Computed values

Crystal & Space group & Functional & Result \\
\hline
hexagonal ZnTe & P6_3mc, No. 186 & HSE06+D3 & unit cell volume (4 atoms) 110.3 Å³ \\
La4Ti3O12 & R-3, No. 148 & SevenNet-l3i5 (machine-learned potential) & unit cell volume (hexagonal axes, Z = 3) 716.9 Å³; volume per atom 12.58 Å³ \\
Cu2NiAu3Ag3In6 & R3 & DFT-PBEsol & unit cell volume (hexagonal axes, 45 atoms) 851.2 Å³ \\
LiCu3In2 & P-6m2, No. 187 & MACE-MPA-0 (machine-learned potential) & unit cell volume (12 atoms) 224.8 Å³ \\
LuSbV2O8 & I-4m2, No. 119 & PBE+U & unit cell volume (Z = 2) 324.5 Å³ \\
Sr2YSbO6 & C2/m, No. 12 & DFT (r2SCAN) & unit cell volume (Z = 2) 281.8 Å³ \\
CeRuGe & P4/nmm & DFT (r2SCAN) & unit cell volume 126.4 Å³; number of atoms in the cell 6; volume per atom 21.06 Å³ \\
Tl3Fe3O3(BO3)2 & P321, No. 150 & DFT (r2SCAN) & unit cell volume 233.8 Å³; number of atoms in the cell 17 \\
NdB12 & Fm-3m, No. 225 & DFT-PBE & unit cell volume (52 atoms) 434.7 Å³ \\
LaGaOSe2 & Pca21 & SevenNet-l3i5 (machine-learned potential) & unit cell volume 449.1 Å³; number of atoms in the cell 20 \\
Hg3Ga2Sn6I14Br2Cl8 & P-1, No. 2 & HSE06+D3 & unit cell volume (Z = 1) 1246 Å³ \\
antifluorite K2S & - & DFT (LDA) & unit cell volume 371.2 Å³; number of formula units Z 4; volume per atom 30.94 Å³ \\
Mo2AuC & R-3m, No. 166 & SOGGA & unit cell volume (hexagonal axes) 162.4 Å³; number of formula units Z 3; volume per atom 13.54 Å³ \\
CoAlB3O7(OH) & Cmce, No. 64 & DFT (r2SCAN) & unit cell volume (Z = 8) 788.5 Å³; volume per atom 7.040 Å³ \\
TiMoGe4 & F222, No. 22 & TM & unit cell volume (24 atoms) 362.9 Å³ \\
FeCo2Pd3 & Cm & EAM (force field) & unit cell volume (Z = 2) 158.2 Å³; volume per atom 13.19 Å³ \\